First-principles data

| Compound | Space group | Case | Functional | Remark | γ$_{surf}$ [J m⁻²] |
|---|---|---|---|---|---|
| PuRu$_3$B$_2$ (11$\bar{2}$0) surface | P6/mmm | outermost layer a half layer of Ru, subsurface PuRuB$_2$ | r²SCAN | - | 2.18 |
| Ni7O8 | Fm-3m | (100) surface | r²SCAN | may be polar | 1.20 |
| Dy$_4$NiZn (100) surface | F$\bar{4}$3m | without spin polarization | r²SCAN | - | 1.20 |
| YCuGe (0001) surface | P6$_3$/mmc | - | r²SCAN | - | 1.61 |
| Fe5Si3 | P63/mcm | (11-22) surface | r²SCAN | - | 1.92 |
| Mg$_2$HgZn$_2$Te$_5$ (100) surface | Imm2 | slab thickness = 4.4 Å | r²SCAN+rVV10 | - | 0.34 |
| SrCa$_2$Be$_2$ZnSi$_3$ (312) surface | Cmcm | - | LDA | - | 1.16 |
| TaMo$_3$ (100) surface | Pm$\bar{3}$n | - | r²SCAN | - | 2.91 |
| MnAlI$_3$ (11$\bar{2}$3) surface | R$\bar{3}$ | - | r²SCAN+U+rVV10 | perhaps lowered by a distortion | 0.17 |
| TiPd (010) surface | P2$_1$/m | slab thickness = 13.6 Å | EAM (force field) | doubtful | 1.39 |
| Mg$_2$GaSbN$_4$ (010) surface | Pmn2$_1$ | - | r²SCAN+rVV10 | - | 1.49 |
| Li$_4$Ni$_3$Ti$_5$O$_{16}$ (110) surface | P2/m | - | r²SCAN+U | - | 1.03 |
| chalcopyrite CuGaS$_2$ (110) surface | I$\bar{4}$2d | outermost layer CuGaS$_2$, subsurface CuGaS$_2$ | r²SCAN | - | 0.55 |
| TaPt$_2$ (001) surface | Pnma | slab thickness = 17.0 Å | r²SCAN | - | 2.19 |
| PbSn3 | P-4m2 | (100) surface | r²SCAN | - | 0.60 |
| Cd$_3$Hg$_2$STe$_4$ (11$\bar{2}$0) surface | R3m | slab thickness = 4.5 Å | PBEsol | - | 0.18 |
| Nb$_5$N$_6$ (11$\bar{2}$3) surface | P6$_3$/mcm | - | r²SCAN | - | 2.14 |
| Tl$_2$HgSiTe$_4$ (321) surface | I$\bar{4}$2m | - | r²SCAN+rVV10 | - | 0.36 |
| LaYV$_2$O$_8$ (100) surface | I$\bar{4}$m2 | outermost layer 2 O, subsurface LaYV$_2$O$_4$ | r²SCAN | - | 0.55 |
| MoRu$_2$ (110) surface | C2/m | slab thickness = 10.5 Å | r²SCAN | - | 3.12 |
| Pt$_4$PdCu$_4$ (110) surface | I4/mmm | slab thickness = 11.3 Å | EAM (force field) | - | 2.14 |
| ZnGaPS (01$\bar{1}$5) surface | R3m | - | r²SCAN+rVV10 | may be polar | 1.15 |
| Hf11N15 | C2/m | (510) surface | r²SCAN | - | 1.11 |
| RbNaPbO3 | Cmcm | (201) surface | r²SCAN+rVV10 | - | 0.66 |
| NiCu$_2$Al$_6$ (116) surface | I4/mmm | without spin polarization | r²SCAN | - | 1.52 |
| PdSn$_3$ (100) surface | Cmce | outermost layer 2 Sn, subsurface Pd | r²SCAN | - | 0.39 |
| ZnSeO$_3$ (001) surface | Pnma | - | r²SCAN | - | 0.21 |
| ZrRh (010) surface | Cmcm | - | r²SCAN | - | 1.67 |
| InAlSbAs (11$\bar{2}$0) surface | P3m1 | slab thickness = 13.0 Å | PBEsol | - | 0.51 |
| Na$_3$SmBr$_6$ (11$\bar{2}$0) surface | R$\bar{3}$ | slab thickness = 7.4 Å | PBEsol | doubtful: the cells may differ in a second way, such as a distortion that only some of them made, so their differences needn't come from the stated change | 0.16 |
| RhPd$_3$ZnIn$_3$ (100) surface | P4/nmm | - | r²SCAN | - | 1.02 |
| W$_2$ReC$_3$ (21$\bar{3}$1) surface | R32 | - | r²SCAN | - | 4.00 |